First-principles data

Formula; Space group; System; Method; Remark; Surface energy γ [J/m²]
TiZn3; P63/mmc; (0001) surface, 10.7 Å film; LDA; doubtful: it includes the strain energy of another functional's geometry; 1.8
(110)-oriented CdTe surface; -; -; r²SCAN+rVV10; -; 0.4
(010)-oriented ZnBeS2 surface; Pna2_1, orthorhombic; top layer S, then ZnBe; r²SCAN; -; 0.6
SrAgBi; P4/nmm; (001) surface, 15.0 Å film; r²SCAN+D3(BJ); doubtful: it includes the strain energy of another functional's geometry; 0.5
ScPtAl; Pnma; (112) surface; r²SCAN; -; 1.7
(11-20)-oriented ScTlGeBr6 surface; P312, trigonal; 7.0 Å slab; HSE06; -; 0.1
(10-10)-oriented B4 MgSe surface; -; -; r²SCAN+rVV10; -; 0.6
Na2PtCuAl4Ge2; P4mm; (001) surface; r²SCAN; -; 0.8
(201)-oriented Ca4Y2Mn3Al9 surface; C2/m, monoclinic; -; r²SCAN; -; 1.1
(211)-oriented Mg2GeO4 surface; Imma, orthorhombic; -; r²SCAN; -; 1.4
(100)-oriented SrPtIn4 surface; Cmcm, orthorhombic; -; r²SCAN; -; 0.8
(001)-oriented Ir5Al6 surface; Immm, orthorhombic; 19.0 Å slab; PBEsol; -; 2.0
BaIr4As12; Im-3; (310) surface; r²SCAN+rVV10; -; 1.1
Mo3Te4; R-3; (11-20) surface, ending in Te over Te; r²SCAN; -; 0.4
(100)-oriented Cd6SSe4Te surface; C2, monoclinic; 12.9 Å slab; r²SCAN+SOC; doubtful: it includes the strain energy of another functional's geometry; 0.4
Mg2Sn3O8; P63mc; (0001) surface; r²SCAN+U; may be polar; 0.9
(010)-oriented Cd31SnSe24S8 surface; Cm, monoclinic; -; r²SCAN; -; 0.3
(21-31)-oriented Tb7NiI12 surface; R-3, rhombohedral; -; r²SCAN; -; 0.2
(012)-oriented ordered Hf0.5Ti0.5O2 surface; P2_12_12, orthorhombic; -; r²SCAN+rVV10; -; 1.5
(0001)-oriented MnCr2O8 surface; P-3, trigonal; -; r²SCAN+rVV10; -; 0.2
(211)-oriented ZrMo7 surface; P4/mmm, tetragonal; -; PBEsol; -; 3.2
(0001)-oriented Bi16AuSc15S48 surface; R3, rhombohedral; -; r²SCAN; -; 0.5
LaAuBi2; P4/nmm; (101) surface, ending in Bi over AuBi; r²SCAN+rVV10; -; 0.8
(010)-oriented Cd2SnO4 surface; Pbam, orthorhombic; 9.9 Å slab; HISS; doubtful: it includes the strain energy of another functional's geometry; 0.9
(10-13)-oriented 6H-BaFeO3 surface; -; -; r²SCAN; -; 1.0
(10-11)-oriented Zr8Re surface; R-3, rhombohedral; -; r²SCAN; -; 1.6
(110)-oriented Ti4CrPd3 surface; P4/mmm, tetragonal; 10.3 Å slab; PBEsol; -; 2.1
(001)-oriented Ta5NbMo6 surface; Immm, orthorhombic; 6.8 Å slab; HSE12s; doubtful: it includes the strain energy of another functional's geometry; 3.2
CeTiGe; P4/nmm; (100) surface, 10.0 Å film; PBEsol; -; 1.6
(101)-oriented Al4W3Re2O21 surface; Pc, monoclinic; -; r²SCAN; perhaps lowered by a distortion; 1.0
Co4Ni3; Immm; (001) surface, ending in half a plane of Ni over Co, Ni, Co and Co; r²SCAN; -; 2.7
(10-11)-oriented Ti3W2B4C3 surface; P-6m2, hexagonal; -; r²SCAN; -; 3.0